{"formula": "BaAg2IrBr8", "sg": "P-1", "xc": "r2SCAN+rVV10", "formation energy [eV per atom]": -0.87}